SrNb2V2O11 (Cm, #8) | DFT (r2SCAN) (remark: signs depend on the cell's orientation) | second-harmonic generation coefficient d11: 3.62 pm/V | second-harmonic generation coefficient d13: -1.57 pm/V | second-harmonic generation coefficient d12: 1.08 pm/V | second-harmonic generation coefficient d32: -0.97 pm/V | second-harmonic generation coefficient d31: 0.75 pm/V | second-harmonic generation coefficient d33: -0.22 pm/V
C8H12Cu2O8P2 (P21/c, #14) | r2SCAN+rVV10 | B/G: 2.13 | longitudinal speed of sound: 4.65 km s⁻¹ | shear sound velocity: 2.50 km s⁻¹ | mean acoustic wave velocity: 2.79 km s⁻¹ | Debye characteristic temperature: 397 K | minimum lattice thermal conductivity: 1.2 W/m-K
a-Pb16.6Ge9.9Bi8.3Nb4.7O60.6 | r2SCAN+rVV10 (remark: a learned potential made the glass; this method failed its lab check; its conductivities tend to be low) | 600 K thermal conductivity by the Allen-Feldman (AF) method: 0.465 W/m-K
In2C3N6 (C2/m, #12), under uniaxial strain of +3% in the [100] direction, other dimensions fixed | DFT (r2SCAN) | frequency of the lowest Γ-point optical mode (negative values denote imaginary frequencies): -45.05 cm⁻¹
Mg8Ag6Sn (R-3, #148) | DFT (r2SCAN) | average QTAIM atomic volume of Mg: 8.1 Å³ | average QTAIM atomic volume of Ag: 36.9 Å³ | average QTAIM atomic volume of Sn: 28.1 Å³
Pd2Bi3 (R-3c, #167) | r2SCAN+rVV10 | CIELAB lightness L*: 87 | colour parameter a*: 0.00 | CIELAB yellow-blue coordinate b*: 6 | metric chroma C*ab: 6
SbO2F (Cc, #9), Cl_O center, 4a site (0.07, 0.08, 0.75), in equilibrium with the host's decomposition products | r2SCAN with HSE06 band edges (remark: further charges may be stable) | ΔEf(q = +1) with the Fermi energy at the VBM: 0.32 eV | ΔEf(q = -1) with the Fermi energy at the VBM: 7.28 eV
BaCu2Al3 (P6/mmm, #191) | DFT (r2SCAN) | G-modulus: 47 GPa | elastic modulus (E): 117 GPa
MgTiPd2Sb2 (I-42d, #122) | DFT (r2SCAN) | atomic volume: 20 Å³ per atom
UTe2I2 (C2/m) | r2SCAN+rVV10 | formation energy relative to the convex hull: 7 meV/atom | crystal binding energy relative to isolated atoms: 3.66 eV/atom | mass density: 6.41 g/cm3 | E_form (SOC): -0.869 eV/atom
Co3AuN (Pm-3m, #221) | DFT (r2SCAN) | G-modulus: 93.4 GPa | elastic modulus (E): 244 GPa | Poisson's ratio ν: 0.31 | mass density: 11.5 g/cm3 | bulk modulus B: 212 GPa | elastic anisotropy index Aᵁ: 0.07
TlLuBeS3 (Cmcm, #63) | DFT (r2SCAN) | formation energy relative to the convex hull: 60 meV/atom | crystal binding energy relative to isolated atoms: 4.65 eV/atom | mass density: 5.84 g/cm3 | E_form (SOC): -1.440 eV/atom
Ti3WN4 (Pm-3m, #221) | DFT (r2SCAN) (remark: metallic, and in good metals electrons carry most of the heat) | B/G: 1.87 | longitudinal speed of sound: 8.16 km s⁻¹ | shear sound velocity: 4.56 km s⁻¹ | mean acoustic wave velocity: 5.07 km s⁻¹ | Debye characteristic temperature: 710 K | minimum lattice thermal conductivity: 2.1 W/m-K
Ti2WPd (P4/mmm, #123) | DFT (r2SCAN) | CIELAB lightness L*: 83 | colour parameter a*: -3 | CIELAB yellow-blue coordinate b*: 6 | metric chroma C*ab: 7
SrBiO2Br(010) (P21/m, #11), 4.2-Å-thick slab | HSE12 | calculated band gap: 4.5 eV
amorphous Hf49Ti26Al18Y7 oxide | r2SCAN+rVV10 (remark: a learned potential made the glass) | ρ: 6.939 g/cm3 | elastic modulus (E): 141 GPa | average cation coordination number: 5.99 | average nearest-neighbor bond length: 2.043 Å | formation energy per atom: -3.56 eV/atom